Calculated properties

At the DFT-r2SCAN level, Ti3Nb2Co2 (C2/m) shows a formation energy of -0.1 eV/atom.
According to r2SCAN with HSE06 band edges, v_Ga in CuBeGaSe3 (Cm) (under the most favorable growth conditions for the defect) (remark: further charges may be stable) has a formation energy with Fermi level at valence band top (charge -2) of 2.12 eV and a formation energy with Fermi level at valence band top (charge -3) of 3.36 eV.
According to SevenNet-0 (machine-learned potential), CaCoPt2Ga4 (R-3m) (remark: without LO-TO splitting) has a highest zone-center phonon of 176 cm-1.
At the GW (G0W0@r2SCAN) level, monoclinic gallium oxide shows a calculated band gap of 4.8 eV. Experiment gives Ga2O3 (C2/m) a band gap of 4.85 eV (300 K).